First-principles data

crystal  space group  theory  result
Ni₃Al₂Si  Cmmm  r2SCAN  volume of the conventional unit cell (Z = 4) 274.1 Å³
RbGdTeS  Pmmn  r²SCAN+rVV10  volume of the conventional unit cell 267.8 Å³; number of formula units Z 2
Zn₄TeSe₃  P4̄3m  PBEsol  volume of the conventional unit cell 189.6 Å³; number of formula units Z 1; volume per atom 23.70 Å³
CTe₇S₁₆  R3̄m  HSE06+D3  volume of the conventional unit cell (hexagonal axes) 1572 Å³; number of formula units Z 3
Ba3Y2O5F2  I4/mmm  r2SCAN  volume of the conventional unit cell 435.1 Å³; number of formula units Z 2
Cr₃Ge  Pm3̄n  PET-OMAD-S (machine-learned potential)  volume of the conventional unit cell (Z = 2) 92.80 Å³
MgZn₄Se₃Te₂  R3m  PW91  volume of the conventional unit cell (hexagonal axes, 30 atoms) 815.3 Å³
BiFeTe3  Pm-3m  PBE  volume of the conventional unit cell 136.9 Å³; number of atoms in the cell 5
BaSrAuAs  F4̄3m  PBEsol  volume of the conventional unit cell (16 atoms) 454.3 Å³
A15 trivanadium silicide  -  MACE-MPA-0 (machine-learned potential)  volume of the conventional unit cell 101.5 Å³; number of formula units Z 2
Ta2NiBe3  R-3m  r2SCAN  volume of the conventional unit cell (hexagonal axes) 210.6 Å³; number of atoms in the cell 18
Au2In2SnSb  R3m  MACE-MPA-0 (machine-learned potential)  volume of the conventional unit cell (hexagonal axes, 18 atoms) 467.4 Å³; volume per atom 25.97 Å³
NbIrCoAl  P42/mmc  r2SCAN  volume of the conventional unit cell 115.3 Å³; number of formula units Z 2
TlYTe₄  P4/mcc  r²SCAN+rVV10  volume of the conventional unit cell (Z = 2) 387.5 Å³
β-In2Se3  R-3m  PBE+D3(BJ)  volume of the conventional unit cell (hexagonal axes, 15 atoms) 374.3 Å³
MgLa₂TiO₆  R3̄  LDA+U  volume of the conventional unit cell (hexagonal axes) 349.8 Å³; number of atoms in the cell 30
MoTiN₂  P6̄m2  PBEsol  volume of the conventional unit cell (4 atoms) 38.10 Å³
wurtzite-derived zinc silicon nitride  -  r2SCAN  volume of the conventional unit cell (16 atoms) 164.3 Å³; volume per atom 10.27 Å³
cuprite (red copper oxide)  -  r²SCAN+U  volume of the conventional unit cell 76.56 Å³; number of atoms in the cell 6
KNp₂Cl₈  P1̄  r²SCAN+U  volume of the conventional unit cell 286.7 Å³; number of atoms in the cell 11; volume per atom 26.06 Å³
TlYTe2  R-3m  PBEsol  volume of the conventional unit cell (hexagonal axes) 395.4 Å³; number of atoms in the cell 12
InAlP₂  P3m1  GFN1-xTB (tight binding)  volume of the conventional unit cell (16 atoms) 380.4 Å³; volume per atom 23.78 Å³
SnZn₃Se₃Te  R3m  PBEsol  volume of the conventional unit cell (hexagonal axes, Z = 3) 642.5 Å³
molybdenum monophosphide (MoP)  P6₃/mmc  r2SCAN  volume of the conventional unit cell (Z = 2) 57.82 Å³